Calculated properties

Crystal	Space group	System	lab value	Method	Remark	Result
Sr$_{2}$Mg$_{4}$SnGe$_{3}$	P-4m2	-	-	r2SCAN	-	ε″ (interband, 3 eV) 22; ε″ (interband, 5 eV) 5.7
Si$_{2}$CN$_{4}$	Aea2	+0.5% biaxial strain parallel to (001)	-	GFN1-xTB (tight binding)	-	calculated minimum direct band gap 4.008 eV
face-centered cubic Au(100) on top of tetragonal Ba$_{2}$CaWO$_{6}$(001)	-	-	-	r2SCAN+rVV10	-	shortest nearest-neighbor distance across the interface 2.19 Å; potential step due to the interface dipole 2.54 eV
In$_{3}$Ga$_{2}$P$_{2}$Sb$_{3}$	C2	-	-	r2SCAN	-	hole effective mass (harmonic mean over directions) 0.084 m0
Li$_{3}$RhH$_{6}$	Pnma	(100) facet, outermost layer Li, subsurface LiH$_{2}$, from the bulk band edges	-	r2SCAN	-	surface IP 5.7 eV
Ca$_{3}$Hf$_{2}$NbN$_{6}$	C2/m	-	-	r2SCAN	-	ε″ (interband, 3 eV) 8.5; ε″ (interband, 5 eV) 4.3
C14 TaFe$_{2}$	-	-	-	r2SCAN	-	density ρ 12.04 g/cc; E$_{hull}$ (compound itself excluded from the hull) -9 meV/atom; cohesive energy 5.83 eV/atom; N(E$_{F}$) 0.85 per eV per atom
Pd$_{7}$Al$_{2}$Sn	I4/mmm	-	-	r2SCAN	-	EFG V$_{zz}$ (Al) -0.09 ×10²¹ V/m²; Al-site field-gradient asymmetry parameter 0.00; magnitude of C$_{Q}$(Al) 0.324 MHz; highest ν$_{NQR}$(Al) 0.097 MHz; EFG V$_{zz}$ (Sn) -2.60 ×10²¹ V/m²; Sn-site field-gradient asymmetry parameter 0.00
Ti$_{10}$Al$_{3}$Sb$_{3}$	P-62m	-	-	r2SCAN	-	Ti 3d partial density of states at the Fermi level per eV per Ti atom 0.89; Al 3p partial density of states at the Fermi level per eV per Al atom 0.089; Sb 5s partial density of states at the Fermi level per eV per Sb atom 0.003; Sb 5p partial density of states at the Fermi level per eV per Sb atom 0.056
CuAu-I ordered InGaAs2	P-4m2	-	-	r2SCAN+rVV10	-	energy above the hull (EAH) 23 meV/atom; cohesive energy 3.33 eV/atom; density ρ 5.50 g/cc
Sr$_{2}$Hf$_{3}$O$_{8}$	C2/m	Hf antisite on the Sr site	-	r2SCAN with HSE06 band edges	further charges may be stable	charge-state transition level (2+/1+) referenced to the VBM 4.87 eV; charge-state transition level (2+/1+) under the CBM 1.08 eV; charge-state transition level (1−/2−) referenced to the VBM 5.61 eV; charge-state transition level (2−/3−) referenced to the VBM 5.87 eV
ushkovite (MgFe$_{2}$(PO$_{4}$)$_{2}$(OH)$_{2}$·8H$_{2}$O)	-	-	-	r2SCAN+U	-	Néel point 43 K; MFA critical temperature T$_{c}$ 220 K; asymptotic Curie temperature -235 K; bandwidth of the spin-wave dispersion 24 meV; maximum magnon velocity 12 km/s
SrAg$_{2}$Se$_{2}$	P-3m1	-	-	r2SCAN+rVV10	-	stiffness coefficient c$_{11}$ 88.6 GPa; stiffness coefficient c$_{12}$ 42.4 GPa; stiffness coefficient c$_{13}$ 39.5 GPa; stiffness coefficient c$_{33}$ 84.6 GPa; stiffness coefficient c$_{44}$ 14.0 GPa; stiffness coefficient c$_{14}$ 3.6 GPa
BeZn$_{3}$Te$_{3}$S	R3m	-	-	LDA	doubtful: it includes the strain energy of another functional's geometry	formation energy per atom -0.5 eV/atom
Al$_{2}$Ni$_{3}$As	R-3m	-	-	MACE-MPA-0 (machine-learned potential)	without LO-TO splitting	maximum zone-center phonon frequency (no LO-TO splitting) 385 1/cm
diamond cubic elemental silicon	-	C in an interstitial position	Si (Fd-3m): defect level above the valence band 0.27 eV (for C, interstitial, donor, (+/0)), defect level above the valence band 1 eV (for C, acceptor (0/-), interstitial)	r2SCAN	-	charge-state transition level (1+/0) referenced to the VBM 0.13 eV; charge-state transition level (0/1−) referenced to the VBM 0.70 eV
PtCd$_{5}$	P-62m	keeping the PtAg$_{5}$ lattice	-	PBEsol	-	e-ph resistivity at 300 K (I ∥ ab) 4.452 uOhm cm; phonon-induced electrical resistivity in the c direction at 300 K 3.728 uOhm cm; λ$_{e}$-ph 0.197; electronic MFP λ$_{e}$ (T = 300 K) 24.77 nm
cubic CdS(100)/cubic PbS(100) heterojunction	-	-	-	r2SCAN+rVV10 with HSE06 band edges	-	valence band discontinuity ΔE$_{v}$ (positive if higher in CdS) -1.46 eV; conduction band discontinuity ΔE$_{c}$ (positive if higher in CdS) 0.203 eV
RbLuO$_{2}$	R-3m	temperature: 300	-	PBEsol	-	phonon contribution to the thermal conductivity along c at 300 K (Peierls–Boltzmann equation, GGA-PBEsol) 4.47 W m⁻¹ K⁻¹
NH4CdCl3-type rubidium tin triiodide	-	-	-	r2SCAN+rVV10	-	electron DOS effective mass 1.5 m0; effective conduction band density of states (300 K) 4.6e+19 cm^-3; spacing of the two lowest CBs 0.00 eV; hole eff. mass 0.94 m0; hole density-of-states effective mass 1.5 m0; VB effective density of states at 300 K 4.6e+19 cm^-3
Y$_{5}$ScN$_{6}$	C2/m	Mg atom occupying an Y lattice site, Wyckoff position 4g (0, 0.34, 0), chemical potential limit giving the lowest defect formation energy	-	r2SCAN with HSE06 band edges	-	midgap formation energy 1.23 eV
chalcopyrite CuAlTe$_{2}$(001) on top of anti-K2NiF4-type Ca$_{4}$P$_{2}$O(101)	-	-	-	r2SCAN+rVV10	-	work per unit area to separate the interface into two free surfaces 0.63 J m⁻²; shortest nearest-neighbor distance across the interface 2.53 Å; potential step due to the interface dipole 1.98 eV
AgTaS$_{3}$	Cmcm	Ag interstitial	-	HSE06	-	charge-state transition level (1+/0) referenced to the VBM 0.36 eV; charge-state transition level (1+/0) under the CBM 0.03 eV
Li$_{2}$MgBr$_{4}$	Cmmm	Li antisite on the Mg site, at the chemical potential limit most favorable to the defect	-	r2SCAN with HSE06 band edges	further charges may be stable	E$_{form}$ at the VBM (q = 0) 1.42 eV; E$_{form}$ at the VBM (q = -1) 2.92 eV